Simulation summary

At the DFT-r2SCAN level, Rh2Y2Si in C2/c, #15 shows a shear modulus of elasticity of 32.6 GPa, a Young's modulus (Y) of 89.2 GPa, a Poisson ratio (ν) of 0.37, a calculated density of 7.03 g/cm^3, a bulk modulus of 114 GPa and a Ranganathan–Ostoja-Starzewski anisotropy index of 1.3.

According to r2SCAN+U, Fe-langasite NbFe3Ba3Si2O14 has a shear modulus of elasticity of 39.4 GPa, a Young's modulus (Y) of 103 GPa, a Poisson ratio (ν) of 0.31, a calculated density of 4.73 g/cm^3, a bulk modulus of 90.2 GPa and a Ranganathan–Ostoja-Starzewski anisotropy index of 0.34.

According to r2SCAN+rVV10, InAuTe2 in C2/c, #15 has a shear modulus of elasticity of 13 GPa and a Young's modulus (Y) of 34 GPa.

At the r2SCAN+rVV10 level, SnSrS2 in P4/mmm, #123 shows a shear modulus of elasticity of 30.8 GPa, a Young's modulus (Y) of 78.6 GPa, a Poisson ratio (ν) of 0.27, a calculated density of 4.36 g/cm^3, a bulk modulus of 57.8 GPa and a Ranganathan–Ostoja-Starzewski anisotropy index of 1.9.

According to DFT-r2SCAN, YHf4Ru5 in P4/mmm has a shear modulus of elasticity of 94.4 GPa, a Young's modulus (Y) of 242 GPa, a Poisson ratio (ν) of 0.28, a calculated density of 12.5 g/cm^3, a bulk modulus of 185 GPa and a Ranganathan–Ostoja-Starzewski anisotropy index of 0.38.

At the DFT-r2SCAN level, Sc2AsSe in P4/mmm shows a shear modulus of elasticity of 60.7 GPa, a Young's modulus (Y) of 149 GPa, a Poisson ratio (ν) of 0.23, a calculated density of 4.97 g/cm^3, a bulk modulus of 91.4 GPa and a Ranganathan–Ostoja-Starzewski anisotropy index of 0.57.

At the r2SCAN+rVV10 level, CaCsGeTe3 in P-31m, #162 shows a shear modulus of elasticity of 11 GPa and a Young's modulus (Y) of 29 GPa.

According to DFT-r2SCAN, Ni4CaSbP2 in P4/mmm, #123 has a shear modulus of elasticity of 45.9 GPa, a Young's modulus (Y) of 122 GPa, a Poisson ratio (ν) of 0.33, a calculated density of 6.41 g/cm^3, a bulk modulus of 122 GPa and a Ranganathan–Ostoja-Starzewski anisotropy index of 1.9.

At the DFT-r2SCAN level, calcium gallium germanium garnet in Ia-3d, #230 shows a shear modulus of elasticity of 81.3 GPa, a Young's modulus (Y) of 206 GPa, a Poisson ratio (ν) of 0.27, a calculated density of 4.83 g/cm^3, a bulk modulus of 148 GPa and a Ranganathan–Ostoja-Starzewski anisotropy index of 0.00. As measured, Ca3Ga2Ge3O12 (Ia-3d) has a shear modulus of 71 GPa (garnet, single crystal, average from measured elastic constants, Brillouin scattering), a Young's modulus of 186 GPa (garnet, single crystal, average from measured elastic constants, Brillouin scattering), a Poisson's ratio of 0.31 (garnet, single crystal, average from measured elastic constants, Brillouin scattering) and a bulk modulus of 165 GPa (garnet, single crystal, from measured elastic constants, Brillouin scattering).

According to DFT-r2SCAN, Ni4Zr3Si2 in P-62m, #189 has a shear modulus of elasticity of 69.7 GPa, a Young's modulus (Y) of 184 GPa, a Poisson ratio (ν) of 0.32, a calculated density of 7.07 g/cm^3, a bulk modulus of 169 GPa and a Ranganathan–Ostoja-Starzewski anisotropy index of 1.4.

At the r2SCAN+rVV10 level, La5AsSe4 in I4/mmm, #139 shows a shear modulus of elasticity of 38.2 GPa, a Young's modulus (Y) of 98.1 GPa, a Poisson ratio (ν) of 0.28, a calculated density of 6.36 g/cm^3, a bulk modulus of 75.2 GPa and a Ranganathan–Ostoja-Starzewski anisotropy index of 2.5.

At the r2SCAN+U level, tristrontium tungstate in I41/a, #88 shows a shear modulus of elasticity of 52 GPa and a Young's modulus (Y) of 134 GPa.

At the DFT-r2SCAN level, N2H10In2B2P4O18 in P-1, #2 shows a shear modulus of elasticity of 32.8 GPa, a Young's modulus (Y) of 83.9 GPa, a Poisson ratio (ν) of 0.28, a calculated density of 3.11 g/cm^3, a bulk modulus of 59.9 GPa and a Ranganathan–Ostoja-Starzewski anisotropy index of 0.90.

At the DFT-r2SCAN level, MgSc3O in Cm, #8 shows a shear modulus of elasticity of 45.4 GPa, a Young's modulus (Y) of 113 GPa, a Poisson ratio (ν) of 0.25, a calculated density of 3.14 g/cm^3, a bulk modulus of 73.6 GPa and a Ranganathan–Ostoja-Starzewski anisotropy index of 1.6.

According to DFT-r2SCAN, Cu4Pd in P42/m, #84 has a shear modulus of elasticity of 52 GPa and a Young's modulus (Y) of 142 GPa.

According to DFT-r2SCAN, Ca2N2S in C2/c has a shear modulus of elasticity of 32.4 GPa, a Young's modulus (Y) of 83.2 GPa, a Poisson ratio (ν) of 0.28, a calculated density of 2.68 g/cm^3, a bulk modulus of 63.8 GPa and a Ranganathan–Ostoja-Starzewski anisotropy index of 0.97.

At the DFT-r2SCAN level, Zn2Cu2Y in I4/mmm, #139 shows a shear modulus of elasticity of 29.1 GPa, a Young's modulus (Y) of 79.4 GPa, a Poisson ratio (ν) of 0.36, a calculated density of 6.92 g/cm^3, a bulk modulus of 96.1 GPa and a Ranganathan–Ostoja-Starzewski anisotropy index of 0.84.

According to DFT-r2SCAN, Rh3CoSc4 in Pmmm, #47 has a shear modulus of elasticity of 62.2 GPa, a Young's modulus (Y) of 162 GPa, a Poisson ratio (ν) of 0.30, a calculated density of 6.95 g/cm^3, a bulk modulus of 135 GPa and a Ranganathan–Ostoja-Starzewski anisotropy index of 0.02.

At the DFT-r2SCAN level, Co2W4C in Fd-3m, #227 shows a shear modulus of elasticity of 159 GPa, a Young's modulus (Y) of 410 GPa, a Poisson ratio (ν) of 0.29, a calculated density of 16.1 g/cm^3, a bulk modulus of 325 GPa and a Ranganathan–Ostoja-Starzewski anisotropy index of 0.01.

At the r2SCAN+U level, MoNb9O25 in C2, #5 shows a shear modulus of elasticity of 67.1 GPa, a Young's modulus (Y) of 177 GPa, a Poisson ratio (ν) of 0.32, a calculated density of 4.58 g/cm^3, a bulk modulus of 159 GPa and a Ranganathan–Ostoja-Starzewski anisotropy index of 1.1.

At the DFT-PBEsol level, Ta2Cu3O8 in P-1, #2 shows a shear modulus of elasticity of 51 GPa and a Young's modulus (Y) of 134 GPa.

According to DFT-r2SCAN, RhPdNiS4 in Imma, #74 has a shear modulus of elasticity of 32.4 GPa, a Young's modulus (Y) of 89.3 GPa, a Poisson ratio (ν) of 0.38, a calculated density of 5.64 g/cm^3, a bulk modulus of 124 GPa and a Ranganathan–Ostoja-Starzewski anisotropy index of 0.06.

At the DFT-r2SCAN level, PbSrO2 in C2/c, #15 shows a shear modulus of elasticity of 33 GPa and a Young's modulus (Y) of 84 GPa.

According to r2SCAN+rVV10, Bi4Pt3 in C2/m, #12 has a shear modulus of elasticity of 29.4 GPa, a Young's modulus (Y) of 79.4 GPa, a Poisson ratio (ν) of 0.35, a calculated density of 13.7 g/cm^3, a bulk modulus of 88.6 GPa and a Ranganathan–Ostoja-Starzewski anisotropy index of 0.53.